Calculated properties

When BaCaPb (Pnma) is calculated with r2SCAN, the cell volume V (12 atoms) is 467.2 Å³.